First-principles data

Q: What does r²SCAN give for BeCu2GeTe4 [I-42m]?
A: The density of states within about 0.2 eV of the Fermi level is 0.112 states/eV per atom.

Task: estimate the mBEEF result for WGeSi [C2/c].
Answer: density of states within about 0.2 eV of the Fermi level 0.373 states/eV per atom

Task: estimate the WC result for Ni3Au [Pm-3m].
Answer: density of states within about 0.2 eV of the Fermi level 1.659 states/eV per atom, mean Fermi velocity 2.228 10⁵ m/s, spin polarisation near the Fermi level -76.81 % and largest spin moment on one atom 0.544 μB

Task: estimate the GGA-PBEsol result for Mg3LuTe4 [Cmmm].
Answer: density of states within about 0.2 eV of the Fermi level 0.353 states/eV per atom